DFT results

r2SCAN + SOC gives BaLa2O4 (Fd-3m) a SO split-off energy of 0.031 eV, an energy separation of the spin-split valence bands of 0.00 meV, a coefficient α of the SOC-induced valence-band spin splitting of 0.00 eV Å, a conduction-band spin splitting of 0.00 meV and a k-linear conduction-band spin-splitting coefficient of 0.00 eV Å.

r2SCAN + SOC gives ZnCo2Se4 (Fd-3m) a SO split-off energy of 0.47 eV, an energy separation of the spin-split valence bands of 0.00 meV, a coefficient α of the SOC-induced valence-band spin splitting of 0.00 eV Å, a conduction-band spin splitting of 0.00 meV and a k-linear conduction-band spin-splitting coefficient of 0.00 eV Å.

r2SCAN + SOC predicts that tetragonal BeZnGe2As4 (I-4, no. 82) has a SO split-off energy of 0.31 eV, an energy separation of the spin-split valence bands of 0.00 meV, a coefficient α of the SOC-induced valence-band spin splitting of 0.06 eV Å, a conduction-band spin splitting of 1 meV and a k-linear conduction-band spin-splitting coefficient of 0.10 eV Å.

r2SCAN + SOC predicts that HgZnTe2 (P-4m2) has a SO split-off energy of 0.82 eV, an energy separation of the spin-split valence bands of 0.00 meV, a coefficient α of the SOC-induced valence-band spin splitting of 0.05 eV Å, a conduction-band spin splitting of 0.00 meV and a k-linear conduction-band spin-splitting coefficient of 0.15 eV Å.